{"formula": "LaZn2In", "sg": "Cmcm", "xc": "PET-OMat-S (machine-learned potential)", "arithmetic mean of the Voigt and Reuss shear moduli [GPa]": 37.73, "VRH Young's modulus [GPa]": 93.24, "ν (Hill average)": 0.235, "v_L (polycrystal) [km/s]": 3.939, "transverse elastic wave velocity in the polycrystal [km/s]": 2.317, "θ_D^el [K]": 270.0}
{"formula": "Zr2TiAgN", "sg": "P4/mmm", "xc": "r2SCAN", "λ at the reflectance dip [nm]": 520, "reflectivity at the dip [%]": 47}